Compound	Theory	Separation work [J/m^2]	Interfacial work of adhesion (bounded above by 2γ of the metal) [J/m^2]	Contact angle [deg]	Film–substrate separation [Å]
film of Cd(0001) on Ta-terminated Ta₂AlC(0001) (211 MAX structure)	r²SCAN+rVV10	3.16	0.92	0	2.44